First-principles data

crystal & space group & functional & remark & net moment [μB/formula unit] \\
\hline
Mn3Pb3Se5Te & P3m1 & HSE06 & another spin order may be lower & 15.0 \\